First-principles data

crystal & space group & case & theory & result \\
\hline
La6Mg23Ir & Fm-3m & - & r2SCAN & field gradient Vzz (La) 4.11 ×10²¹ V/m²; field gradient's asymmetry (La) 0.00; quadrupole coupling size (La) 20.5 MHz; highest NQR line (La) 4.38 MHz; field gradient Vzz (Ir) 0.00 ×10²¹ V/m² \\
Al5As3S3 & Pmm2 & Si on Al's site, site 1a at 0 0 0, in the growth that favours it most & r²SCAN with HSE06 band edges & formation energy with Fermi level at valence band top (charge +1) -0.71 eV; formation energy with Fermi level at valence band top (charge -1) 3.52 eV \\
tetragonal Ti$_{4}$Co$_{5}$Al & P4/mmm, No. 123 & - & r2SCAN & electrons per atom (filled shells, Ti 3d) 2.9; band centre from the Fermi level (filled shells, Ti 3d) -2.42 eV; electrons per atom (filled shells, Co 3d) 7.8; band centre from the Fermi level (filled shells, Co 3d) -2.49 eV; electrons per atom (filled shells, Al 3p) 2.5; band centre from the Fermi level (filled shells, Al 3p) -3.84 eV \\
trigonal TlHgCrF$_{6}$ & P312, No. 149 & - & r²SCAN+U shifted to the HSE06 gap & refractive index at long wavelengths 1.64; electronic permittivity 2.68; refractive index at 589 nm 1.66; birefringence at long wavelengths 0.041; birefringence at 589 nm 0.046; Abbe number 31 \\
Cu(110) (Fm-3m)/GaSb(110) (F-43m) & - & - & r²SCAN+rVV10 & shortest distance across 2.45 Å; interface dipole 0.250 eV \\
wurtz-stannite AgCd$_{2}$GaS$_{4}$ & - & free holes & HSE06 with spin–orbit coupling & highest power factor over relaxation time (with a coefficient of at least 100 microvolt per K, 300 K) 8.6 ×10¹⁰ W/(m K² s) \\
PbAt2 & R-3m & - & HSE06 & calculated least direct gap 2.11 eV; calculated band gap with spin-orbit coupling 0.76 eV; calculated least direct gap with spin-orbit coupling 0.76 eV \\
FrCr3Se3 & P63/m & - & r2SCAN & Curie Weiss temperature -1430 K; magnon bandwidth 222 meV; slowest magnon speed 7.0 km/s \\
tetragonal Ag$_{6}$CuSe$_{4}$ & I-42m, No. 121 & - & r2SCAN & interband ε2 (3 eV) 6.9; interband ε2 (5 eV) 7.0 \\
monoclinic Fr$_{2}$Tl$_{3}$Pb & C2/c, No. 15 & - & r2SCAN & states at the Fermi level per eV per atom of its element (Tl 6s) 0.031; states at the Fermi level per eV per atom of its element (Tl 6p) 0.49; states at the Fermi level per eV per atom of its element (Pb 6s) 0.023; states at the Fermi level per eV per atom of its element (Pb 6p) 0.58 \\
orthorhombic CdGe$_{2}$Se & Pmn2$_{1}$, No. 31 & start: r²SCAN, carriers: electrons & G0W0 from r²SCAN, with spin-orbit coupling where it matters, averaged at 300 K, over all directions & mean electron mass by G0W0 0.06 mₑ \\
Nb3PtN & Cmcm & - & r2SCAN & colour CIELAB (L*) 82; colour CIELAB (a*) -2; colour CIELAB (b*) 4; colour CIELAB (C*) 4 \\
monoclinic TlGaS$_{2}$ & - & - & r²SCAN+rVV10 & elastic constant (C46) 0.2 GPa \\
rhombohedral CaAgAl$_{2}$ & R-3m, No. 166 & - & r2SCAN & reflectance (450 nm) 58 %; reflectance (550 nm) 61 %; reflectance (633 nm) 63 %; reflectance (650 nm) 63 % \\
Ag$_{2}$ZnSnS$_{4}$(110) (I-42m)/ZnAl$_{2}$Te$_{4}$(100) (I-4) interface & - & - & r²SCAN+rVV10 with HSE06 band edges & valence offset (film less substrate) 0.01 eV; conduction offset (film less substrate) -0.86 eV \\
triclinic Ge$_{7}$Si$_{25}$ & P1, No. 1 & - & HSE06 with spin–orbit coupling & undoped Seebeck coefficient (600 K) -109 μV/K; undoped Seebeck coefficient (900 K) -38 μV/K \\